Simulation summary

SiB6 (No. 166) was studied in r²SCAN, where its mean surface energy of the equilibrium shape equals 1.80 J/m², its share of the equilibrium shape on its main form of face equals 28 %, its flatness of the equilibrium shape equals 1.11, its elongation of the equilibrium shape equals 1, its sphericity of the equilibrium shape equals 0.92 and its formation energy of a 5 nm particle equals 0.228 eV per atom.
Within r²SCAN, TaW3B4 (No. 25) is found to have a mean surface energy of the equilibrium shape of 2.70 J/m², a flatness of the equilibrium shape of 1.04, an elongation of the equilibrium shape of 1.01, a sphericity of the equilibrium shape of 0.92 and a formation energy of a 5 nm particle of -0.266 eV per atom.
Within r²SCAN, MnGeO4 (No. 84) is found to have a mean surface energy of the equilibrium shape of 0.90 J/m², a share of the equilibrium shape on its main form of face of 69 %, a flatness of the equilibrium shape of 1, an elongation of the equilibrium shape of 1.73, a sphericity of the equilibrium shape of 0.84 and a formation energy of a 5 nm particle of -1.779 eV per atom.
Within r²SCAN, YFeB4 (No. 55) is found to have a mean surface energy of the equilibrium shape of 2.268 J/m², a share of the equilibrium shape on its main form of face of 38 %, a flatness of the equilibrium shape of 1.08, an elongation of the equilibrium shape of 1.02, a sphericity of the equilibrium shape of 0.92 and a formation energy of a 5 nm particle of -0.409 eV per atom.
Within r²SCAN, MgHf7O6N6 (No. 205) is found to have a mean surface energy of the equilibrium shape of 1.51 J/m², a flatness of the equilibrium shape of 1, an elongation of the equilibrium shape of 1 and a formation energy of a 5 nm particle of -2.560 eV per atom.